Q: What does DFT (r2SCAN) give for BaLaMnO₄ (I4mm, no. 107)?
A: The volume of the unit cell (14 atoms) is 203.0 Å³ and the volume per atom is 14.50 Å³.